| Compound | Space group | Theory | Remark | Wavenumber of the lowest-lying optical phonon at the Brillouin zone centre (negative if imaginary) [cm⁻¹] |
|---|---|---|---|---|
| Zn3Ni2Zr | P6/mmm, No. 191 | DFT-PBEsol | doubtful: two programs disagree under PBEsol | 33.52 |